First-principles data

amorphous Ge28Si17Te29Se26 by r2SCAN+rVV10 (remark: a learned potential made the glass) -> electronic dielectric constant εel 10.4, static dielectric constant 16.6
amorphous Si91Zr9 oxide by r2SCAN+rVV10 (remark: a learned potential made the glass; the cells have voids) -> electronic dielectric constant εel 2.28, static dielectric constant 4.38
amorphous In–Ge–Zr–O (22.6 at.% In, 9.3 at.% Ge, 5.2 at.% Zr and 62.9 at.% O) by r2SCAN+rVV10 (remark: a learned potential made the glass) -> electronic dielectric constant εel 4.10, static dielectric constant 15.7
amorphous Al–Hf–O–N (27.5 at.% Al, 12.4 at.% Hf, 48.1 at.% O and 12 at.% N) by r2SCAN+rVV10 (remark: a learned potential made the glass) -> electronic dielectric constant εel 3.79, static dielectric constant 13.5
amorphous SiN:H (30 at.% Si, 22 at.% N and 48 at.% H, 2.353 g/cc) by r2SCAN+rVV10 (remark: a learned potential made the glass; the glass is under strong stress) -> electronic dielectric constant εel 4.45, static dielectric constant 7.95
amorphous Ta–Hf–Si–O (17.4 at.% Ta, 11 at.% Hf, 2.1 at.% Si and 69.6 at.% O) by r2SCAN+rVV10 (remark: a learned potential made the glass) -> electronic dielectric constant εel 4.14, static dielectric constant 17.1
amorphous Zr53Hf32Si15 oxynitride with 38% N by r2SCAN+rVV10 (remark: a learned potential made the glass) -> electronic dielectric constant εel 5.52, static dielectric constant 23.1
amorphous GeSeS (atomic ratio Ge:Se:S = 32:63:5) by r2SCAN+rVV10 (remark: a learned potential made the glass) -> electronic dielectric constant εel 6.05, static dielectric constant 8.14
amorphous Al50Si24Zr14Hf12 oxynitride with 9% N by r2SCAN+rVV10 (remark: a learned potential made the glass) -> electronic dielectric constant εel 3.22, static dielectric constant 10.1
amorphous Zr–Hf–La–O (17.3 at.% Zr, 9.4 at.% Hf, 8 at.% La and 65.3 at.% O) by r2SCAN+rVV10 (remark: a learned potential made the glass) -> electronic dielectric constant εel 4.48, static dielectric constant 25.5
amorphous Ta87La7Hf6 oxide by r2SCAN+rVV10 (remark: a learned potential made the glass) -> electronic dielectric constant εel 4.28, static dielectric constant 20.2
amorphous In–Sn–Al–O (33.5 at.% In, 3.1 at.% Sn, 2.8 at.% Al and 60.6 at.% O) by r2SCAN+rVV10 (remark: a learned potential made the glass) -> electronic dielectric constant εel 4.40, static dielectric constant 15.9
amorphous Si–B–O (26.7 at.% Si, 8 at.% B and 65.3 at.% O) by r2SCAN+rVV10 (remark: a learned potential made the glass) -> electronic dielectric constant εel 2.15, static dielectric constant 3.70
amorphous Si83Al17 oxynitride with 5% N by r2SCAN+rVV10 (remark: a learned potential made the glass) -> electronic dielectric constant εel 2.37, static dielectric constant 4.87
amorphous Si:H (51 at.% Si and 49 at.% H, 1.983 g/cc) by r2SCAN+rVV10 (remark: a learned potential made the glass) -> electronic dielectric constant εel 8.86, static dielectric constant 10.8
amorphous Al–Si–Ca–O (21.6 at.% Al, 13.6 at.% Si, 2.6 at.% Ca and 62.2 at.% O) by r2SCAN+rVV10 (remark: a learned potential made the glass) -> electronic dielectric constant εel 2.54, static dielectric constant 6.69
amorphous Hf–Ti–Zr–Sc–O (16.7 at.% Hf, 7.8 at.% Ti, 5.4 at.% Zr, 4.1 at.% Sc and 66 at.% O) by r2SCAN+rVV10 (remark: a learned potential made the glass) -> electronic dielectric constant εel 4.65, static dielectric constant 23.3
amorphous Hf–Si–Ta–O (16.5 at.% Hf, 14.9 at.% Si, 1.7 at.% Ta and 66.9 at.% O) by r2SCAN+rVV10 (remark: a learned potential made the glass) -> electronic dielectric constant εel 3.23, static dielectric constant 10.5
amorphous SiN:H (46 at.% Si, 46 at.% N and 8 at.% H, 2.984 g/cc) by r2SCAN+rVV10 (remark: a learned potential made the glass) -> electronic dielectric constant εel 5.76, static dielectric constant 10.6
amorphous Zn60Ge20W20 oxide by r2SCAN+rVV10 (remark: a learned potential made the glass) -> electronic dielectric constant εel 3.79, static dielectric constant 13.2
amorphous Ta–Zr–Y–O (13.7 at.% Ta, 13.7 at.% Zr, 4.5 at.% Y and 68.2 at.% O) by r2SCAN+rVV10 (remark: a learned potential made the glass) -> electronic dielectric constant εel 4.44, static dielectric constant 20.6
amorphous Al–Si–Ba–O–N (26.1 at.% Al, 12.6 at.% Si, 3.4 at.% Ba, 38.2 at.% O and 19.7 at.% N) by r2SCAN+rVV10 (remark: a learned potential made the glass) -> electronic dielectric constant εel 3.17, static dielectric constant 9.26
amorphous Zr–Ba–Ti–O (21.3 at.% Zr, 12.4 at.% Ba, 3.7 at.% Ti and 62.5 at.% O) by r2SCAN+rVV10 (remark: a learned potential made the glass) -> electronic dielectric constant εel 3.97, static dielectric constant 18.8
amorphous Al–Si–O–N (20.9 at.% Al, 16.4 at.% Si, 59.5 at.% O and 3.1 at.% N) by r2SCAN+rVV10 (remark: a learned potential made the glass) -> electronic dielectric constant εel 2.59, static dielectric constant 6.60